First-principles data

Q: What does r²SCAN+rVV10 give for Au8Hg3O16Zn in C2, monoclinic?
A: The K0 is 118 GPa.

Q: What does DFT-r2SCAN give for K2O6TeTh in Fm-3m, cubic?
A: The mean Bader effective charge QB of K is 0.85 e, the mean Bader effective charge QB of Th is 2.78 e, the mean Bader effective charge QB of Te is 3.46 e and the mean Bader effective charge QB of O is -1.32 e.

Task: estimate the r²SCAN+rVV10 result for Cu2O4S in Fddd, orthorhombic.
Answer: electron effective mass for density of states calculations 0.92 m₀, effective density of states in the conduction band at 300 K 2.2e+19 per cm³, ΔE to next CB 0.90 eV, effective hole mass 3.4 m₀, hole DOS mass mdh 7.5 m₀ and effective density of states in the valence band at 300 K 5.1e+20 per cm³

Q: What does DFT-r2SCAN give for Ca4O5S3Sn2 in Pm, monoclinic ((001) in-plane biaxial strain of -0.5%) (remark: doubtful)?
A: The reciprocal of the direction-averaged inverse hole effective mass is 0.860 m₀.